Simulation summary

formula	space group	theory	result
AuCuSn$_8$	C222	r²SCAN	unit cell volume 494.7 Å³; number of formula units Z 2
Pt$_4$SbTe$_3$Cl	R-3m	r²SCAN	unit-cell volume (hexagonal axes) 1511 Å³; number of formula units Z 6
Cd$_3$Hg$_3$Se$_2$S$_4$	Cm	r²SCAN	unit cell volume (24 atoms) 644.2 Å³
Hg2Cd4Se5Te	P3m1	SevenNet-l3i5 (machine-learned potential)	unit-cell volume 375.4 Å³; number of atoms in the cell 12; volume per atom 31.29 Å³
ScIn$_2$N$_3$	P-3m1	r²SCAN	unit cell volume 73.18 Å³; number of atoms in the cell 6; volume per atom 12.20 Å³
C10H6F2N4	P-1	HSE06+D3	unit cell volume 459.6 Å³; number of atoms in the cell 44
Ge$_2$BiSbS$_5$	Cm	PET-OMat-S (machine-learned potential)	volume of the unit cell 452.9 Å³; number of formula units Z 2; volume per atom 25.16 Å³
Fr$_2$AgBr$_4$	I4/mmm	r2SCAN+rVV10	cell volume (14 atoms) 522.3 Å³; volume per atom 37.31 Å³